Calculated properties

formula  symmetry  method  result
Ag2AuGe2Si3P6  Cm, #8  DFT-r2SCAN  κ-weighted median phonon MFP (r2SCAN, BTE, 300 K) 33.8 nm; four-phonon contribution to the total scattering rate of heat-carrying phonons at 300 K (BTE, r2SCAN) 11.7 %
SnSi3O8  P3221, #154  DFT-r2SCAN  κ-weighted median phonon MFP (r2SCAN, BTE, 300 K) 24.8 nm; κ_L (avg., isotopically pure, 300 K, r2SCAN-BTE) 1.90 W m⁻¹ K⁻¹; four-phonon contribution to the total scattering rate of heat-carrying phonons at 300 K (BTE, r2SCAN) 35.0 %
Ba3Fe3TaSi2O14  P321, #150  DFT-r2SCAN  κ-weighted median phonon MFP (r2SCAN, BTE, 300 K) 29.3 nm; four-phonon contribution to the total scattering rate of heat-carrying phonons at 300 K (BTE, r2SCAN) 8.1 %